DFT results

bismuth titanium ruthenium oxide BiTiRuO6 [P312, No. 149] by r2SCAN and HSE06 -> effective e33 along the optimum direction 0.74 C/m2, maximum longitudinal piezoelectric coefficient d33* 6.7 pC/N, max. piezo charge constant d (shear mode) 15.5 pC/N, magnitude of the hydrostatic piezoelectric coefficient dh 0.0 pC/N, piezoelectric voltage constant g33 maximized over crystal orientation 14.3 mV m/N, largest squared electromechanical coupling coefficient for thickness vibration 0.4 %
potassium silver manganese chloride K3AgMnCl6 [R-3c, No. 167] by r2SCAN+U+rVV10 -> calculated bandgap energy 4.00 eV
Y2(CN2)3 [C2/m, No. 12], lanthanum atom occupying an yttrium lattice site (La_Y), host decomposition products as atomic reservoirs by r2SCAN with HSE06 band edges -> energy of defect formation with the Fermi level at the gap centre 0.19 eV
Ba2ZnAsBi [P21/m, No. 11] by PET-MAD-S 1.6 (machine-learned potential) -> atomic volume 36.2 Å³/atom
Pd-Pt compound PdPt6 [C2/m, No. 12] by r²SCAN -> formation energy -0.02 eV per atom
CuAlSi2N4 [Pc, No. 7] by r2SCAN+rVV10 -> shear elastic modulus 130 GPa, Young modulus 328 GPa
BeAlGe2AsTe [P3m1, No. 156] by r2SCAN+rVV10 -> bulk elastic modulus 69 GPa
Co-Ir compound Co3Ir [Pm-3m, No. 221] by r2SCAN with spin–orbit coupling -> orbital moment per Co atom (M ∥ a) 0.082 μ_B, orbital moment per Ir atom (M ∥ a) 0.110 μ_B
Cu2CdGeSe2S2 [Fmm2, No. 42], nickel atom occupying a copper lattice site (Ni_Cu), at the chemical potential limit most favorable to the defect by r2SCAN with HSE06 band edges -> E_form at the VBM (q = +1) 0.09 eV, E_form at the VBM (q = 0) 0.78 eV, E_form at the VBM (q = -1) 2.22 eV
radium bismuth tantalum oxide Ra2BiTaO6 [R-3, No. 148] by HSE06 -> calculated bandgap energy 3.80 eV
Ba2Cd2O2SeTe [P3m1] by PBEsol (remark: doubtful) -> average ε∞ 5.979, long-wavelength refractive index n∞ averaged over polarisation directions 2.445
lanthanum scandium germanide La2ScGe2 [P4/mbm, No. 127] by vdW-DF3-opt2 -> density of states within about 0.4 eV of the Fermi energy 0.865 states/eV per atom
D022 VAl3 by HSE06 -> lowest zone-centre optic mode frequency (negative when imaginary) 227.3 1/cm
bixbyite In2O3 [Ia-3], Mg on In's site, site 24d at 0.28 0 0.25, in the growth that favours it most by r2SCAN with HSE06 band edges -> E_form at the VBM (q = -1) 2.91 eV
titanium carbide TiC10 [Cmmm, No. 65] by r²SCAN -> largest atomic magnetic moment 1.00 μ_B, saturation magnetization 0.00 T, absolute DOS spin polarization at EF 0.00 %, energy gain of the FM state over the most stable alternative spin configuration -48 meV per magnetic atom
LiAlSi [F-43m], (311) surface, ending in half a plane of Si over Li, from the bulk band edges by r²SCAN -> surface electron affinity χ 3.51 eV
Lu3AlC2F4 [Cm, No. 8] by PET-MAD-S 1.6 (machine-learned potential) -> formation energy -2.48 eV per atom
wurtz-stannite Cu2CdSnS4, copper-site vacancy (V_Cu) by r2SCAN with HSE06 band edges -> (−/0) thermodynamic transition level above the valence band edge 0.07 eV, (−/0) thermodynamic transition level below the conduction band edge 1.06 eV
NaLi6IrO6 [C2/m] by r²SCAN -> binding energy per atom relative to free atoms (SOC included) 4.16 eV per atom
Cr-Pd-Pt compound CrPd12Pt3 [P4/mmm, No. 123] by r²SCAN -> atomic volume 14.9 Å³/atom
MnP2O7 [P21/c, No. 14] by r2SCAN+U shifted to the HSE06 gap -> long-wavelength index of refraction 1.93, ε∞ 3.71, refractive index n (λ = 589 nm) 2.00, Δn (long-wavelength limit) 0.026, Δn(589 nm) 0.031, Abbe number Vd 15
3R-AgNiO2 by HSE06 -> calculated Eg (one spin channel) 3.31 eV
NiV2O6·4H2O [C2/c, No. 15] by r2SCAN+U -> convex hull distance ΔE_hull 15 meV per atom, volumetric mass density 2.67 g cm⁻³
KLaS2 [R-3m], at 300 K by r2SCAN+rVV10 -> lattice thermal conductivity along the a axis 5.2 W/m·K, lattice thermal conductivity along [010] 5.2 W/m·K, LTC along the c-axis 2.4 W/m·K
Y2AuO2 [I4/mmm] by r²SCAN -> calculated bandgap energy 0.00 eV
AgMnF4·4H2O [P21/m] by r2SCAN+U+rVV10 -> convex hull distance ΔE_hull 7 meV per atom, volumetric mass density 3.06 g cm⁻³
Mg-In compound Mg3In2 [R-3m, No. 166] by r²SCAN -> electric field gradient (EFG) Vzz at indium nuclei -12.7 ×10²¹ V/m², EFG asymmetry (In) 0.00, magnitude of the In quadrupole coupling constant 236 MHz, highest NQR transition frequency for In 39.4 MHz
gold gallium oxide AuGaO2 [P63/mmc, No. 194], absolute temperature 600 K by r²SCAN -> 50% quantile of the κL-weighted phonon frequency distribution for a 100 nm grain size 100 1/cm, 90% quantile of the κL-weighted phonon frequency distribution for a 100 nm grain size 271 1/cm
Ta-Nb-Re compound Ta2NbRe4 [C2/m, No. 12] by r2SCAN-L -> formation energy -0.20 eV per atom
amorphous Ni65Zn35 by r²SCAN (remark: a learned potential made the glass; some cells are partly ordered) -> DC electrical resistivity at 300 K in the Kubo–Greenwood formalism 99.7 μΩ·cm
Bi3B4Br5 [P1], (1-11) surface by r2SCAN+rVV10 -> specific surface energy 0.24 J/m^2
YIrB4 [Cmmm] by r²SCAN -> wavelength of the dip in reflectivity 630 nm, dip reflectivity R_dip 32 %